Simulation summary

PBEsol predicts that Nb1 Ti1 (#221) has a conventional cell volume of 33.52 Å³ and a number of atoms in the cell of 2.
LDA predicts that Al9 Cu1 Ru2 (#164) has a unit-cell volume (12 atoms) of 167.6 Å³ and a volume per atom of 13.97 Å³.
r²SCAN gives indium phosphide (#136) a volume of the unit cell of 217.1 Å³ and a number of atoms in the cell of 8.
LDA gives silicon a unit cell volume of 157.5 Å³, a number of atoms in the cell of 8 and a volume per atom of 19.69 Å³.
r²SCAN gives Fe10 Lu1 Si2 (#12) a volume of the conventional unit cell of 329.9 Å³, a number of formula units Z of 2 and a volume per atom of 12.69 Å³.
rev-vdW-DF2 gives Al1 B1 P2 (#12) a conventional cell volume (16 atoms) of 233.8 Å³ and a volume per atom of 14.61 Å³.
PET-OMAD-S (machine-learned potential) gives Si3 Y2 (#12) a volume of the unit cell of 193.3 Å³, a number of formula units Z of 2 and a volume per atom of 19.33 Å³.
r²SCAN+rVV10 gives S4 Sn1 Te1 (#10) a unit cell volume (6 atoms) of 143.7 Å³ and a volume per atom of 23.95 Å³.